Calculated properties

Task: estimate the r2SCAN result for tetragonal NiRhIrPd in P4mm.
Answer: antiferromagnetic ordering temperature 141 K, magnetic transition temperature from mean-field theory (MFT) 175 K and total magnon bandwidth W_mag 207 meV

Q: What does r2SCAN+U give for monoclinic BaFe2(SeO3)4 in P2/c?
A: The antiferromagnetic ordering temperature is 22 K, the magnetic transition temperature from mean-field theory (MFT) is 38 K, the Curie–Weiss temperature is -65 K, the total magnon bandwidth W_mag is 5.0 meV, the fastest spin-wave speed is 2.9 km s⁻¹ and the minimum spin-wave velocity is 1.5 km s⁻¹.

Q: What does r2SCAN give for tetragonal BaYCuFeO5 in P4mm?
A: The antiferromagnetic ordering temperature is 430 K, the magnetic transition temperature from mean-field theory (MFT) is 809 K, the Curie–Weiss temperature is -822 K, the total magnon bandwidth W_mag is 471 meV, the fastest spin-wave speed is 46 km s⁻¹ and the minimum spin-wave velocity is 15 km s⁻¹.
Experimentally, BaYCuFeO5 (phase not stated) has a Néel temperature of 446 K.

Task: estimate the r2SCAN result for tetragonal VPdPt2 in I4/mmm.
Answer: antiferromagnetic ordering temperature 346 K, magnetic transition temperature from mean-field theory (MFT) 481 K, total magnon bandwidth W_mag 365 meV and fastest spin-wave speed 77 km s⁻¹

Task: estimate the r2SCAN result for HfTi2Ta in P4/mmm (remark: The state that began with all its spins parallel has lost its moments, and lies 83 meV per spin above this order in r2SCAN, which is far less than parallel spins do in the model. So its spins don't follow the model, and none of these values can be relied on).
Answer: antiferromagnetic ordering temperature 943 K, magnetic transition temperature from mean-field theory (MFT) 1320 K, Curie–Weiss temperature -321 K, total magnon bandwidth W_mag 405 meV and fastest spin-wave speed 95 km s⁻¹

Q: What does r2SCAN+U give for monoclinic AcCoF6 in C2/m?
A: The antiferromagnetic ordering temperature is 12 K, the magnetic transition temperature from mean-field theory (MFT) is 17 K and the Curie–Weiss temperature is -18 K.

Task: estimate the r2SCAN+rVV10 result for C10H8N2O8Se2V2 in P-1.
Answer: antiferromagnetic ordering temperature 5.4 K, magnetic transition temperature from mean-field theory (MFT) 11 K, Curie–Weiss temperature -9.6 K, total magnon bandwidth W_mag 6.5 meV, fastest spin-wave speed 3.0 km s⁻¹ and minimum spin-wave velocity 0.53 km s⁻¹

Task: estimate the r2SCAN+rVV10 result for triclinic BaRh2F12 in P-1.
Answer: antiferromagnetic ordering temperature 18 K, magnetic transition temperature from mean-field theory (MFT) 33 K, Curie–Weiss temperature 30 K, total magnon bandwidth W_mag 18 meV, fastest spin-wave speed 0.89 km s⁻¹ and minimum spin-wave velocity 0.34 km s⁻¹

Task: estimate the r2SCAN result for rhombohedral Cr2CAs in R-3m.
Answer: antiferromagnetic ordering temperature 923 K, magnetic transition temperature from mean-field theory (MFT) 1180 K, total magnon bandwidth W_mag 427 meV and fastest spin-wave speed 47 km s⁻¹

Q: What does r2SCAN give for rhombohedral Ba4MgIr3O12 in R-3m?
A: The antiferromagnetic ordering temperature is 31 K, the magnetic transition temperature from mean-field theory (MFT) is 142 K and the total magnon bandwidth W_mag is 27 meV.

Task: estimate the r2SCAN result for ZrTaCo2 in P21/m (remark: The state that began with all its spins parallel has moments of quite other sizes, and lies 28 meV per spin above this order in r2SCAN, which is far less than in the model. So its spins don't follow the model, and none of these values can be relied on).
Answer: antiferromagnetic ordering temperature 275 K, magnetic transition temperature from mean-field theory (MFT) 366 K, total magnon bandwidth W_mag 548 meV and fastest spin-wave speed 160 km s⁻¹

Task: estimate the r2SCAN+U result for monoclinic BaSrCrO4 in P21/m.
Answer: antiferromagnetic ordering temperature 2.0 K, magnetic transition temperature from mean-field theory (MFT) 3.2 K and Curie–Weiss temperature -0.38 K

Q: What does r2SCAN+U give for orthorhombic BaGd2NiO5 in Immm?
A: The antiferromagnetic ordering temperature is 52 K, the magnetic transition temperature from mean-field theory (MFT) is 219 K, the Curie–Weiss temperature is -18 K, the total magnon bandwidth W_mag is 67 meV, the fastest spin-wave speed is 1.9 km s⁻¹ and the minimum spin-wave velocity is 0.39 km s⁻¹.

Task: estimate the r2SCAN+U+rVV10 result for RbMn2Cl5 in Cmcm.
Answer: antiferromagnetic ordering temperature 29 K, magnetic transition temperature from mean-field theory (MFT) 66 K and Curie–Weiss temperature -38 K

Task: estimate the r2SCAN result for Ga-1212 (Sr2YCu2GaO7).
Answer: antiferromagnetic ordering temperature 236 K, magnetic transition temperature from mean-field theory (MFT) 399 K, Curie–Weiss temperature -328 K, total magnon bandwidth W_mag 468 meV and fastest spin-wave speed 150 km s⁻¹

Task: estimate the r2SCAN result for trigonal Ag2NiTi2S6 in P-31m.
Answer: antiferromagnetic ordering temperature 44 K, magnetic transition temperature from mean-field theory (MFT) 55 K, Curie–Weiss temperature 21 K, total magnon bandwidth W_mag 19 meV and fastest spin-wave speed 5.1 km s⁻¹